Computed values

Formula & Symmetry & Theory & Remark & Result \\
\hline
Sn$_5$BiSb$_4$ & No. 139 & r2SCAN+rVV10 & - & interband part of Im ε(ω) at a photon energy of 0.5 eV 10; interband part of Im ε(ω) at a photon energy of 0.75 eV 26; interband part of Im ε(ω) at a photon energy of 1 eV 110; interband part of Im ε(ω) at a photon energy of 1.25 eV 57; interband part of Im ε(ω) at a photon energy of 1.5 eV 47; interband part of Im ε(ω) at a photon energy of 2 eV 19 \\
C$_{18}$H$_{26}$N$_2$O$_{20}$Yb$_2$ & No. 2 & r2SCAN+rVV10 & - & onset of opposite-spin states below the top of the valence band 0.18 eV; opposite-spin CBM relative to the overall CBM 2.49 eV \\
HfCr$_4$Al & No. 216 & r²SCAN & - & interband part of Im ε(ω) at a photon energy of 3 eV 17; interband part of Im ε(ω) at a photon energy of 5 eV 10 \\
Cu$_2$O & No. 11 & r²SCAN & - & average Bader charge of Cu 0.57 e; average Bader charge of O -1.14 e \\
lithium hexachloroiridate(IV) & Pnnm, orthorhombic & r2SCAN shifted to the HSE06 gap & - & RI (long-wavelength limit) 2.23; optical dielectric constant 4.99; n(589 nm) 1.85; static electronic birefringence 0.257; double refraction for 589 nm light 0.599; absorption threshold for vertical transitions at α = 1 μm⁻¹ 1.43 eV \\
Hf2Co12Si7 & P-6 & r²SCAN & metallic, and in good metals electrons carry most of the heat & K/G 2.16; speed of sound (longitudinal) 6.40 km s⁻¹; shear sound velocity 3.42 km s⁻¹; average sound velocity 3.82 km s⁻¹; Debye temp. 500 K; minimum lattice thermal conductivity κ$_{min}$ 1.4 W m-1 K-1 \\
Ba$_2$In$_3$Sn & No. 8 & HSE & - & calculated energy band gap 0.0 eV \\
C$_{35}$H$_{24}$N$_2$O$_{14}$Rh$_2$ & No. 2 & r2SCAN+rVV10 & - & E(VB) − E(VB−1) 0.03 eV \\